Computed values

CrO(PO₄) [P4/n] / r²SCAN+U+rVV10 / volume per atom: 10.9 Å^3/atom
BaInGa₃ [I4̄m2] / PET-MAD-S 1.6 (machine-learned potential) / softest optical mode frequency at q = 0 (negative if unstable): 62.05 1/cm
MgI₂/ZrS₃ vdW heterojunction / r²SCAN+rVV10 with HSE06 band edges / CBO (MgI₂ relative to ZrS₃): 2.11 eV
Ti₃WB₄ [Pm] / r²SCAN / avg. Bader vol. (Ti): 9.1 Å3 / avg. Bader vol. (W): 15.2 Å3 / avg. Bader vol. (B): 10.1 Å3